Calculated properties

Formula & Symmetry & Method & Result \\
\hline
defect chalcopyrite Ga$_2$ZnS$_4$ & - & PBE+D3 & cell volume V 290.6 Å³; number of formula units Z 2 \\
Nb$_2$Sr$_5$O$_{10}$ & Cmc2$_1$, orthorhombic & r²SCANh & cell volume V 1042 Å³; number of atoms in the cell 68 \\
YAs & F$\bar{4}$3m, cubic & r²SCAN+rVV10 & cell volume V (8 atoms) 266.0 Å³ \\
Zr$_2$CaLiF$_{11}$ & P1, triclinic & r²SCAN & cell volume V (15 atoms) 214.8 Å³ \\
ThSi & I41/amd & r²SCAN+rVV10 & cell volume V (Z = 8) 388.8 Å³ \\
ZnCd$_2$Ca$_2$Te$_5$ & R3m, rhombohedral & PET-OMat-S+D3(BJ) (machine-learned potential) & cell volume V (hexagonal axes, Z = 3) 1092 Å³ \\
TiTa2 & Cmcm & GGA-PBEsol & cell volume V 206.3 Å³; number of atoms in the cell 12 \\
vacancy-ordered double perovskite SnCs$_2$Cl$_6$ & - & PET-OMAD-S (machine-learned potential) & cell volume V 1108 Å³; number of formula units Z 4 \\
AlInO$_3$ & R32, rhombohedral & MACE-MPA-0+D3(BJ) (machine-learned potential) & cell volume V (hexagonal axes) 319.5 Å³; number of atoms in the cell 30 \\
Ag$_2$LiGe & Fm$\bar{3}$m, cubic & r²SCAN-L & cell volume V (16 atoms) 264.2 Å³ \\
Ru$_4$TiBa$_{10}$O$_{20}$ & Fmm2, orthorhombic & r²SCAN & cell volume V (140 atoms) 2145 Å³ \\
Ta$_4$YbNa$_3$O$_{12}$ & Pm, monoclinic & r²SCAN & cell volume V (Z = 1) 236.6 Å³ \\
Sr2Zn2O(BO3)2 & P312 & r²SCAN+rVV10 & cell volume V (Z = 1) 173.2 Å³ \\
Na3BiZn2O6 & C2/m & r²SCAN & cell volume V (24 atoms) 277.7 Å³; volume per atom 11.57 Å³ \\
SnGa$_2$Be$_2$O$_7$ & Cmc2$_1$, orthorhombic & HSE06 & cell volume V (48 atoms) 538.1 Å³; volume per atom 11.21 Å³ \\
Sr2Mn2NiSb4 & P4mm & r²SCAN & cell volume V (Z = 1) 227.3 Å³ \\